Formula & Space group & Theory & Remark & Result \\
\hline
Ta$_{2}$MgS$_{4}$ & Imm2 & r2SCAN+SOC & The undoped crystal's own electrons and holes change the coefficient by 10 μV/K or more up to 10¹⁸ per cm³ at 300 K, up to 10¹⁹ at 600 K and up to 10²⁰ at 900 K, and the second set's often at heavier doping and lower temperature too. Those values, of which some even have their sign reversed, hang on the gap, and on giving electrons and holes the same relaxation time. r2SCAN usually makes a gap too narrow. HSE06 gives these bands a gap of 0.48 eV & undoped conductivity σ along lattice vector c divided by scattering time τ at 300 K 0.013 ×10¹⁸ per Ω m s; undoped conductivity σ along lattice vector c divided by scattering time τ at 600 K 0.41 ×10¹⁸ per Ω m s; undoped conductivity σ along lattice vector c divided by scattering time τ at 900 K 1.8 ×10¹⁸ per Ω m s \\
Sn(100) on SrF2(110) (fluorite structure) & - & r2SCAN+rVV10 & this method failed a lab check: a work of adhesion's change between two substrates & work of separation 0.320 J/m2; work of adhesion (capped at twice the metal surface energy) 0.325 J/m2; Young contact angle θ$_{Y}$ 117 deg \\
Pm$\bar{3}$n Nb$_{3}$Pt(110)/F$\bar{4}$3m CdSe(110) stack & - & r2SCAN+rVV10 with HSE06 band edges & this method failed a lab check: a barrier's change between two metals on one substrate & Φ$_{Bn}$ -0.09 eV; Φ$_{Bp}$ 1.48 eV \\
amorphous Si$_{45}$Te$_{55}$ (at.%) & - & r2SCAN+rVV10 & a learned potential made the glass & volumetric mass density 4.163 g/cm^3; Young's modulus (Y) 23.748 GPa; average number of nearest neighbors per atom 2.903; average bond length d$_{avg}$ 2.499 Å; E$_{form}$ 0.047 eV per atom \\
Ca$_{4}$SrSe$_{5}$ & C2/m & r2SCAN+rVV10 & - & main component V$_{zz}$ of the EFG tensor at Sr 0.71 ×10²¹ V/m²; asymmetry parameter η of the Sr EFG tensor 0.37; absolute value of eQV_zz/h at the strontium nucleus 5.21 MHz; highest ν$_{NQR}$(Sr) 0.859 MHz \\
CsGeTaS5 & P-1 & DFT (r2SCAN) & - & modulus of rigidity 10 GPa; Young's modulus (Y) 26 GPa \\
ZnAu$_{6}$Mn & C2/m & DFT (r2SCAN) & - & modulus of the Mn atomic spin moment with SO coupling 4.30 Bohr magnetons \\
In3SbTe2 & Immm & DFT (r2SCAN) & - & r.m.s. band velocity at the Fermi level 1.15 ×10⁶ m/s; logarithmic average phonon frequency ω$_{log}$ 9.6 meV; α²F(ω)/ω-weighted RMS phonon energy 11 meV; EPC constant λ × second moment of the phonon energy ⟨ω²⟩ 51 meV²; λ-weighted median phonon energy 10 meV; maximum phonon energy 17 meV \\